Simulation summary

Y2CuO4 (Cmce, No. 64)
functional: r²SCAN+U, by a search for non-collinear orders
net moment with spins free to turn: 0.00 μB per formula unit

MnAlSiPS3 (P3m1, No. 156)
functional: r²SCAN+rVV10, by a search for non-collinear orders
net moment with spins free to turn: 0.00 μB per formula unit